Simulation summary

Compound	Space group	System	Method	Remark	Result
YPdIn2	I4mm	-	r2SCAN meta-GGA	-	Y 4d projected DOS at the Fermi level (states/eV per Y atom) 0.57; Pd 4d projected DOS at the Fermi level (states/eV per Pd atom) 0.14; In 5s projected DOS at the Fermi level (states/eV per In atom) 0.027; In 5p projected DOS at the Fermi level (states/eV per In atom) 0.29
Rb3Ca2I2Cl5	I4/mmm	-	r2SCAN+rVV10 shifted to the HSE06 gap	-	static index of refraction (electronic only) 1.70; ε_inf 2.89; real part of the complex refractive index at 589 nm 1.73; long-wavelength Δn 0.021; optical birefringence at 589 nm 0.024; Abbe no. 34
SrTa2Nb2O6	P4/mmm	-	r2SCAN meta-GGA	-	maximum ρλ over the transport axes 26.3 ×10⁻¹⁶ Ω m²
Heusler Ni2MnSn	Fm-3m	-	r2SCAN+D4	-	spin moment at the Ni site 0.29 Bohr magnetons; spin moment at the Mn site 3.83 Bohr magnetons
Tl3ErI6	C2	-	r2SCAN+rVV10	-	CBM effective mass 0.60 m_0
monoclinic ZrO2	P2_1/c	Sr substituting for Zr neighboring F at an interstitial site	HSE06 hybrid DFT	Sr_Zr–F_i can rearrange into a lower defect; shallow levels aren't counted	min. stable charge state -3 e
FeF3	Fd-3m	-	r2SCAN+U	-	rms vibrational amplitude of iron along a single axis at T = 298 K 0.086 Å; rms vibrational amplitude of fluorine along a single axis at T = 298 K 0.119 Å
Ba2In6Sn	P-3m1	-	r2SCAN meta-GGA	-	ħω_p 3.76 eV; Fermi velocity v_F (rms) 6.23 ×10⁵ m/s; ρλ 23.6 ×10⁻¹⁶ Ω m²; minimum unscreened plasma frequency 2.89 eV; maximum Drude plasma frequency 4.13 eV; product of bulk resistivity and mean free path (ρ_0λ) along the optimal axis 20.0 ×10⁻¹⁶ Ω m²
EuOs2P2	I4/mmm	-	r2SCAN meta-GGA	-	largest atomic magnetic moment 6.79 Bohr magnetons; spontaneous magnetization 0.90 T; absolute spin polarisation at the Fermi level 35 %; energy gain of the FM state over the most stable alternative spin configuration 10 meV per magnetic atom
Pr2Fe2O3Se2	I4/mmm	-	r2SCAN meta-GGA	-	M_tot (excl. 4f) 0.00 μB per formula unit
La4CuZn3	P4/mmm	-	r2SCAN meta-GGA	-	number of electrons in occupied 3d states per Zn atom 9.9; E_F-referenced center of mass of the occupied Zn 3d partial DOS -7.20 eV
SrInAlTe4	P4/nbm	-	r2SCAN+SOC	The undoped crystal's own electrons and holes change the coefficient by 10 μV/K or more up to 10¹⁸ per cm³ at 900 K, and the second set's often at heavier doping and lower temperature too. Those values hang on the gap, and on giving electrons and holes the same relaxation time. r2SCAN usually makes a gap too narrow. HSE06 gives these bands a gap of 1.27 eV	intrinsic a-axis conductivity per unit relaxation time (σ_a/τ) at T = 600 K 0.00035 ×10¹⁸ per Ω m s; intrinsic a-axis conductivity per unit relaxation time (σ_a/τ) at T = 900 K 0.015 ×10¹⁸ per Ω m s; intrinsic σ/τ along c at 600 K 0.00076 ×10¹⁸ per Ω m s; intrinsic σ/τ along c at 900 K 0.033 ×10¹⁸ per Ω m s
Nb2Ni12P7	P-6	-	r2SCAN meta-GGA	-	real part of the dielectric constant at a wavelength of 633 nm 0.61; imaginary dielectric function ε_2(633 nm) 19
HfZr4Se7Te3	P3m1	Br substituting for Se (site 7 of 7), 1 in 21	rVV10	-	density of electronic states g(E) within roughly 0.4 eV on either side of the Fermi level 0.324 states/eV per atom
Pm-3m ZrIr3(111) on Pn-3m SiC2N4(111)	-	-	r2SCAN+rVV10	-	shortest interfacial contact distance 2.16 Å
Sc2Ni3	Cmce	-	r2SCAN, quasi-harmonic to first order	-	direction-averaged linear expansion coefficient α_L(300 K) computed with the r2SCAN functional 11.77 ppm/°C; average linear thermal expansion coefficient from 300 to 1000 K calculated with r2SCAN 12.5 ppm/°C; thermodynamic Gruneisen parameter γ_th at T = 300 K from the r2SCAN meta-GGA 1.69; α_V B_T (300 K, r²SCAN) 4.46 MPa/K
Sr6CuGa	Amm2	-	r2SCAN meta-GGA	-	on-site magnetic moment m_Ga -0.03 Bohr magnetons
CaMgIn	P6_3/mmc	-	r2SCAN meta-GGA	-	unscreened Drude plasma energy 4.84 eV; lowest unscreened intraband plasma energy over electric-field directions 3.69 eV; first (lowest) plasmon energy 11.13 eV; −ε_1/ε_2 at 633 nm 0.57; solar absorptance of an opaque sample 38 %; visible light transmission (VLT) through a 10 nm film 34 %
Ba2BiNbO6	R-3	-	r2SCAN+SOC	-	spin splitting ΔE_VB 0.00 meV; valence-band spin-splitting coefficient α 0.00 eV Å; SOC-induced conduction-band spin splitting 0.00 meV; spin-splitting parameter α of the conduction band 0.00 eV Å
AsSeI	P2_1/c	at the r2SCAN+rVV10 geometry	an optimally tuned hybrid with spin-orbit coupling	-	calculated lowest direct bandgap 2.33 eV
Ba2SrCaSb2O	Immm	at 300 K	r2SCAN+rVV10	-	κ-weighted median phonon group velocity for transport along the most conductive direction 1.7 km s⁻¹; κ-weighted median phonon lifetime for transport along the most conductive direction 8.3 ps
Pu2Se3	Pnma	-	r2SCAN+rVV10	-	closest Pu–Se contact distance 2.91 Å
Y6Ge3Se2S	C2/m	-	r2SCAN meta-GGA	-	Y 4d projected DOS at the Fermi level (states/eV per Y atom) 0.17; Ge 4s projected DOS at the Fermi level (states/eV per Ge atom) 0.00; Ge 4p projected DOS at the Fermi level (states/eV per Ge atom) 0.19; Se 4p projected DOS at the Fermi level (states/eV per Se atom) 0.041; S 3p projected DOS at the Fermi level (states/eV per S atom) 0.036
Sc2Ti4O11	C2/c	-	r2SCAN meta-GGA	-	heat of formation -3.40 eV per atom